Calculated properties

ZrB₂/Ga₂AsP(110) contact by r²SCAN with HSE06 band edges (remark: this method failed a lab check: a barrier's change between two contacts on one III–V crystal; this method failed a lab check: a barrier's change between two nitrides or other such compounds on Si or Ge) → electron barrier 0.930 eV, hole barrier 0.878 eV
PtSi/Si(100) contact, with segregated S by r²SCAN with HSE06 band edges (remark: this method failed its lab check) → electron barrier 0.46 eV, hole barrier 0.66 eV
W(100)/1L MoSi₂N₄ contact by r²SCAN+rVV10 with HSE06 band edges (remark: this method failed a lab check: a barrier's change between two contacts, against spectra) → electron barrier -0.005 eV, hole barrier 2.382 eV
Sb(0001)/1L PtTe₂ contact by r²SCAN+rVV10 with HSE06 band edges (remark: this method failed a lab check: a barrier's change between two contacts, against spectra) → electron barrier 0.412 eV, hole barrier 0.239 eV
PrH₂(111) [Fm3̄m]/KNdTe₂(101̄4) [R3̄m] interface by r²SCAN+rVV10 with HSE06 band edges (remark: this method failed a lab check: a barrier's change between two metals on one substrate; 4f levels left out) → electron barrier 0.106 eV, hole barrier 1.48 eV
HfTe₅(021) [Cmcm]/Ge₂ON₂(100) [Cmc2₁] interface by r²SCAN+rVV10 with HSE06 band edges (remark: this method failed a lab check: a barrier's change between two metals on one substrate) → electron barrier 1.58 eV, hole barrier 2.88 eV
SnO2-terminated BaSnO₃(001)–Pd(111) interface by r²SCAN+rVV10 with HSE06 band edges → electron barrier 0.57 eV
LaRu₂(100) [Fd3̄m]/BaTe(100) [Fm3̄m] interface by r²SCAN+rVV10 with HSE06 band edges (remark: this method failed a lab check: a barrier's change between two metals on one substrate) → electron barrier 0.32 eV, hole barrier 1.72 eV
CuS₂/InGaP₂(001) contact by r²SCAN with HSE06 band edges (remark: this method failed its lab check) → electron barrier 0.28 eV, hole barrier 1.45 eV
Ag(110) [Fm3̄m]/LaRhO₃(001) [Pnma] interface by r²SCAN+rVV10 with HSE06 band edges (remark: this method failed a lab check: a barrier's change between two metals on one substrate) → electron barrier 1.12 eV, hole barrier 1.03 eV
VIr/SiGe(100) contact by r²SCAN with HSE06 band edges (remark: this method failed its lab check) → electron barrier 0.71 eV, hole barrier 0.33 eV
YGe(010) [Cmcm]/Si₃N₄(101̄0) [P6₃/m] interface by r²SCAN+rVV10 with HSE06 band edges (remark: this method failed a lab check: a barrier's change between two metals on one substrate) → electron barrier 3.39 eV, hole barrier 2.40 eV
monolayer TiS3 on Pb(111) by r²SCAN+rVV10 with HSE06 band edges (remark: this method failed a lab check: a barrier's change between two contacts, against spectra) → electron barrier 0.195 eV, hole barrier 0.920 eV
AlF₃(011̄2)–Cr(110) interface by r²SCAN+rVV10 with HSE06 band edges → electron barrier 2.97 eV
Ti₅Si₄(001) [P4₁2₁2]/BaSe(100) [Fm3̄m] interface by r²SCAN+rVV10 with HSE06 band edges (remark: this method failed a lab check: a barrier's change between two metals on one substrate) → electron barrier 0.465 eV, hole barrier 2.20 eV
MoC(101̄0) [P6̄m2]/SnF₃(100) [Fm3̄m] interface by r²SCAN+rVV10 with HSE06 band edges (remark: this method failed a lab check: a barrier's change between two metals on one substrate) → electron barrier 1.73 eV, hole barrier 2.25 eV
NbN(100) [Fm3̄m]/CaB₂O₄(101) [Pbcn] interface by r²SCAN+rVV10 with HSE06 band edges (remark: this method failed a lab check: a barrier's change between two metals on one substrate) → electron barrier 2.24 eV, hole barrier 4.98 eV
In(110) [I4/mmm]/ZrO₂(111̄) [P2₁/c] interface by r²SCAN+rVV10 with HSE06 band edges (remark: this method failed a lab check: a barrier's change between two metals on one substrate) → electron barrier 1.26 eV, hole barrier 3.94 eV
P6/mmm TaB2(0001) on Ima2 Ca2Ga2O5(110) by r²SCAN+rVV10 with HSE06 band edges (remark: this method failed a lab check: a barrier's change between two metals on one substrate) → electron barrier 1.07 eV, hole barrier 2.93 eV
Ti(0001) [P6₃/mmc]/ZrO₂(100) [P4₂/nmc] interface, lattice match 4 by r²SCAN+rVV10 with HSE06 band edges (remark: this method failed a lab check: a barrier's change between two metals on one substrate) → electron barrier 0.379 eV, hole barrier 5.31 eV
a-Al₀.₉Ho₀.₁O₀.₉₁N₀.₃₉/GaN interface by r²SCAN with hybrid band edges (remark: a learned potential made the glass; this method failed a lab check: barrier for electrons; 4f levels left out) → electron barrier 2.05 eV
WSi₂/Si(110) contact, with segregated Y by r²SCAN with HSE06 band edges (remark: this method failed its lab check) → electron barrier 0.54 eV, hole barrier 0.58 eV
Yb3Si5 on Ga2AsP(001) by r²SCAN with HSE06 band edges (remark: this method failed a lab check: a barrier's change between two contacts on one III–V crystal; this method failed a lab check: a barrier's change between two nitrides or other such compounds on Si or Ge) → electron barrier 0.70 eV, hole barrier 1.10 eV
Fm-3m Pd(111) on I41/amd GdVO4(100) by r²SCAN+rVV10 with HSE06 band edges (remark: this method failed a lab check: a barrier's change between two metals on one substrate; 4f levels left out) → electron barrier 0.839 eV, hole barrier 3.62 eV